{"compound": "CoSb2S2O4F12", "space_group": "P-1, No. 2", "method": "r2SCAN+U+rVV10", "electron m* at 42° relative to the a–b plane normal [mₑ]": 3.8, "conduction-band effective mass 31° off the bc-plane normal [mₑ]": 13, "electron effective mass at 26° from the b axis [mₑ]": 17}
{"compound": "sanbornite (BaSi2O5)", "method": "r²SCAN", "me* along a [mₑ]": 0.47, "effective mass of electrons along the crystallographic c axis [mₑ]": 0.51, "electron mass parallel to the b-axis [mₑ]": 0.53}
{"compound": "Sr3PbH2", "space_group": "Cmcm, No. 63", "method": "r2SCAN+rVV10", "effective mass of electrons along the crystallographic c axis [mₑ]": 0.12, "electron mass parallel to the b-axis [mₑ]": 0.53, "me* along a [mₑ]": 0.57}
{"compound": "Na2CrPa2Se6", "space_group": "P-1", "method": "r2SCAN+rVV10", "conduction-band effective mass at 8° from [10−1] [mₑ]": 4.5, "conduction-band effective mass at 11° from [111] [mₑ]": 11, "conduction-band effective mass at 24° from [1−11] [mₑ]": 16}
{"compound": "Cs2YNpSe4", "space_group": "P2/m, No. 10", "method": "r2SCAN+rVV10", "electron mass parallel to the b-axis [mₑ]": 0.39, "me* along a [mₑ]": 0.51, "electron effective mass perpendicular to the ab plane [mₑ]": 0.73}
{"compound": "(H3O)CdCl3", "space_group": "Pnma", "method": "r2SCAN+rVV10", "electron mass parallel to the b-axis [mₑ]": 0.39, "me* along a [mₑ]": 0.48, "effective mass of electrons along the crystallographic c axis [mₑ]": 0.51}
{"compound": "RbPr(CO3)2", "space_group": "C2/c, No. 15", "method": "r²SCAN", "conduction-band effective mass 4° off the bc-plane normal [mₑ]": 0.92, "electron mass parallel to the b-axis [mₑ]": 1.0, "me* at 4° from c [mₑ]": 3.0}
{"compound": "C20H17NO", "space_group": "P-1, No. 2", "method": "r2SCAN+rVV10", "electron m* at 19° relative to the a–b plane normal [mₑ]": 4.7, "conduction-band effective mass at 8° from [11−1] [mₑ]": 6.8, "conduction-band effective mass at 20° from [1−10] [mₑ]": 13}
{"compound": "TlNiSbS3", "space_group": "P21/m, No. 11", "method": "r2SCAN+rVV10", "electron mass parallel to the b-axis [mₑ]": 0.45, "conduction-band effective mass at 16° from [101] [mₑ]": 7.6, "conduction-band effective mass at 15° from [10−1] [mₑ]": 27}
{"compound": "KTbO2", "space_group": "R-3m, No. 166", "method": "r²SCAN", "in-plane electron effective mass m*ab [mₑ]": 0.68, "effective mass of electrons along the crystallographic c axis [mₑ]": 0.67}
{"compound": "RaY2NiO5", "space_group": "Immm, No. 71", "method": "r2SCAN+U", "effective mass of electrons along the crystallographic c axis [mₑ]": 0.56, "me* along a [mₑ]": 0.96, "electron mass parallel to the b-axis [mₑ]": 0.98}
{"compound": "C10H10N4PtS4", "space_group": "P-1, No. 2", "method": "r2SCAN+rVV10", "conduction-band effective mass at 13° from [1−10] [mₑ]": 3.8, "conduction-band effective mass 26° off the bc-plane normal [mₑ]": 6.5, "electron m* at 4° relative to the a–b plane normal [mₑ]": 22}